monoclinic GeSiS3(100) [P21/c], outermost layer S, subsurface Si, from the bulk band edges by r²SCAN+rVV10 → surface electron affinity 3.75 eV
triclinic CsPuHCl6 [P1] by r²SCAN+U → convex hull distance ΔE_hull 39 meV per atom, density 3.26 g/cc
monoclinic silicon dioxide [C2/m] by r2SCAN → density 1.81 g/cc; vs measured: SiO2 (amorphous, silica glass): density 2.21 g/cm³
monoclinic calcium metaniobate [C2/m], CB electrons by r²SCAN with spin–orbit coupling → maximum power factor per unit relaxation time (PF/τ) at room temperature 8.0 ×10¹⁰ W/(m K² s), maximum power factor per unit relaxation time (PF/τ) at 600 K 27 ×10¹⁰ W/(m K² s), maximum power factor per unit relaxation time (PF/τ) at 900 K 38 ×10¹⁰ W/(m K² s)